Computed values

| Crystal | Space group | Method | O2 mass uptake (step 1) [%] |
|---|---|---|---|
| TiMoN2 | Pmmn | r²SCAN | 3.7 |